orthorhombic Cd2CoO4 [Fddd]
functional: hybrid DFT (HSE06)
volume of the unit cell (56 atoms): 753.2 Å³